At the r2SCAN meta-GGA level, rhombohedral Sr4MgGa2 (R-3m, no. 166) shows an optical reflectivity R at 450 nm of 58 %, an optical reflectivity R at 550 nm of 52 %, an optical reflectivity R at 633 nm of 48 % and an optical reflectivity R at 650 nm of 48 %.
At the r2SCAN meta-GGA level, rhombohedral SrCuAu4Zn2 (R-3m, no. 166) shows an optical reflectivity R at 450 nm of 67 %, an optical reflectivity R at 550 nm of 75 %, an optical reflectivity R at 633 nm of 77 % and an optical reflectivity R at 650 nm of 77 %.
At the HSE06 hybrid DFT level, monoclinic Ag4TeS (C2/c, no. 15) shows a calculated band-gap energy (incl. SOC) of 0.06 eV.
At the r2SCAN + SOC level, trigonal SbPoBr (P3m1, no. 156) shows a SOC-corrected r2SCAN band gap of 0.00 eV.
According to r2SCAN+rVV10 and r2SCAN, monoclinic Se3S2 (Cc, no. 9) has a C44 of 2.7 GPa, a C55 of 2.9 GPa, a C66 of 3.9 GPa, a C15 of 0.4 GPa, a C25 of 1.6 GPa and a C35 of -0.1 GPa.
According to r2SCAN meta-GGA, MgVPt2 (P4/mmm) has an antiferromagnetic ordering temperature of 108 K, a TMF of 201 K, a Weiss temperature of -667 K, a spin wave (SW) bandwidth WSW of 242 meV and a largest spin-wave velocity of 81 km/s.
According to r2SCAN meta-GGA, Sc5Sb4S (I4/mmm) has a Drude plasma frequency of 2.71 eV, a vF,rms of 5.03 ×10⁵ m/s, a ρλ of 34.4 ×10⁻¹⁶ Ω m², an ωp,min of 1.97 eV, a largest principal plasma frequency of 3.02 eV and a figure of merit ρλ along the optimal transport axis of 28.3 ×10⁻¹⁶ Ω m².
According to r2SCAN+U+rVV10, Ti3SeCl7 (P3) has a net spin moment of 0.27 μB/atom.
At the HSE06 hybrid DFT level, orthorhombic Ca2Pd2Sn (Fdd2, no. 43) shows a calculated electronic band gap of 0.00 eV.
According to r2SCAN+rVV10, rhombohedral Cu4CrSe5 (R3m, no. 160) has a crystallographic density Dx of 6.10 g/cm³, an E_compound − E_competing phases of 35 meV/atom, a cohesive energy of 3.71 eV/atom and a density of states at the Fermi level of 0.54 per eV per atom.
Experimentally, GaN (P63mc) has a refractive index of 2.35 (single crystal, in the basal plane, long-wavelength electronic limit n_inf, extrapolated) and a refractive index of 2.4 (at 589 nm, along c). According to r2SCAN shifted to the HSE06 gap, wurtzite gallium nitride has a n⊥c (λ = 589 nm) of 2.28 and a refractive index nc at 589 nm of 2.31.
At the r2SCAN meta-GGA level, the (110) surface plane of triclinic CuIn3Se5 (P1, no. 1) shows a surface formation energy of 0.44 J m-2.